Computed values

orthorhombic CrCuS<sub>4</sub>Sn [Imma, #74] was studied in PBE (remark: other calculations of this phase find no net moment), where its total spin moment equals 1.40 μB per formula unit.
pyroxene Ge<sub>2</sub>MnNaO<sub>6</sub> was studied in HSE06 (remark: the magnetic order is undecided), where its net moment equals 4.0 μB per formula unit.
Mn3HgSeSTe2 [P3m1] was studied in PBEsol (remark: another spin order may be lower), where its total magnetic moment per formula unit equals 14.78 μB.
KYbW2O8 [C2/c] was studied in revPBE+D3, where its net moment equals 1.00 μB per formula unit.
Within r2SCAN, monoclinic GeO<sub>4</sub>Sn [P2/c, #13] is found to have a total spin moment per formula unit of 0.00 μB.
Within PBE, Ti3InO6 [R3] (remark: another spin order may be lower) is found to have a net moment of 2.98 μB/formula unit.
cubic BiHg<sub>4</sub>Ra<sub>8</sub>Sn<sub>3</sub> [Pm-3m, #221] was studied in r2SCAN, where its total magnetic moment equals 0.00 μB/formula unit.
Within r2SCAN, tetragonal C<sub>5</sub>Hf<sub>4</sub>Zr [I4/m, #87] is found to have a net magnetic moment of 0.00 μB/formula unit.
tetragonal AlCuGa [P4/nmm, #129] was studied in r2SCAN, where its magnetic moment equals 0.00 μB/formula unit.
Within r2SCAN+U, triclinic CuMn<sub>2</sub>O<sub>12</sub>P<sub>3</sub> [P-1, #2] is found to have a net magnetic moment per formula unit of 6.00 μB.
Within r2SCAN, tetragonal BiBr<sub>4</sub>Cu [P4<sub>1</sub>22, #91] is found to have a magnetic moment of 0.00 μB per formula unit.
Within r2SCAN, orthorhombic PRuZr [Pnma, #62] is found to have a magnetic moment per formula unit of 0.00 μB.
La3SnN [Pm-3m] was studied in r2SCAN, where its magnetic moment equals 0.00 μB/formula unit.
trigonal CoLuO<sub>6</sub>Te [P312, #149] was studied in r2SCAN, where its magnetic moment equals 0.00 μB/formula unit.
Within r2SCAN+rVV10, rhombohedral GeI<sub>2</sub>Sc<sub>2</sub> [R-3m, #166] is found to have a net moment of 0.00 μB/formula unit.
Pd2PtNi5 [P4/mmm] was studied in PBEsol (remark: another spin order may be lower), where its magnetic moment equals 4.37 μB/formula unit.
Within r2SCAN, orthorhombic FeO [Cmcm, #63] is found to have a total magnetic moment per formula unit of 0.00 μB.
Within r2SCANh, hexagonal N<sub>4</sub>Si<sub>2</sub>W [P-6m2, #187] is found to have a net magnetic moment of 0.00 μB per formula unit.
monoclinic MoPt<sub>3</sub> [C2/m, #12] was studied in PBEsol, where its total magnetic moment equals 0.00 μB per formula unit.
orthorhombic Nb<sub>2</sub>NiOs<sub>5</sub> [Pmmn, #59] was studied in r2SCAN, where its net magnetic moment per formula unit equals 0.00 μB.
Within r2SCAN, rhombohedral Ge<sub>3</sub>Mo<sub>4</sub>Si [R3, #146] is found to have a net moment of 0.00 μB per formula unit.
Ti2Fe7 [Fmmm] was studied in v2-sregTM (remark: doubtful; another spin order may be lower), where its magnetic moment equals 12.07 μB per formula unit.
monoclinic PbSnSr [P2/m, #10] was studied in r2SCAN+rVV10, where its net magnetic moment equals 0.00 μB/formula unit.
Within PBEsol, Zr6ReSb2 [P-62m] is found to have a total spin moment per formula unit of 0.00 μB.